Calculated properties

chalcopyrite CdSiAs2, point defect Si_{As} by r2SCAN with HSE06 band edges => charge-state transition level (0/-) referenced to the VBM 0.37 eV, charge-state transition level (0/-) under the CBM 1.06 eV
Na14Mg2Te9 (space group P-3, no. 147), point defect Co_{Mg} by HSE06 => charge-state transition level (0/-) referenced to the VBM 2.68 eV, charge-state transition level (0/-) under the CBM 0.35 eV